| crystal | space group | functional | result |
|---|---|---|---|
| PtHf₂Si₂ | P4/mbm | r²SCAN | conventional cell volume 163.3 Å³; number of formula units Z 2; volume per atom 16.33 Å³ |
| Al₂MgSiN₄ | Pmn2₁ | r²SCAN | conventional cell volume 168.0 Å³; number of atoms in the cell 16 |
| Zn₂BeMgSe₄ | I4̄2m | r²SCAN | conventional cell volume 352.4 Å³; number of atoms in the cell 16 |
| GaAgTi | Amm2 | PBEsol | conventional cell volume 95.80 Å³; number of formula units Z 2; volume per atom 15.97 Å³ |
| In₂Cu₂O₅ | P6₃/mmc | PBE | conventional cell volume 235.7 Å³; number of formula units Z 2 |
| Cu3Au-type Ir₃Hf | - | r²SCAN | conventional cell volume 61.28 Å³; number of formula units Z 1 |
| CdPtO₄H₂ | C2/m | r²SCAN | conventional cell volume (16 atoms) 171.8 Å³ |
| Mg₃TeO₆ | R3 | r2SCAN+rVV10 | conventional cell volume (hexagonal axes) 313.2 Å³; number of atoms in the cell 30; volume per atom 10.44 Å³ |
| CoPdO₂ delafossite | - | PET-OMat-S (machine-learned potential) | conventional cell volume (hexagonal axes) 126.2 Å³; number of formula units Z 3 |
| BiTl₂K | Fm3̄m | LAK | conventional cell volume 587.0 Å³; number of formula units Z 4 |
| Cu₂HoSi₂ | I4/mmm | r²SCAN | conventional cell volume (Z = 2) 153.8 Å³ |
| NiSe | P42/mmc | PET-OMat-S (machine-learned potential) | conventional cell volume (Z = 2) 75.20 Å³ |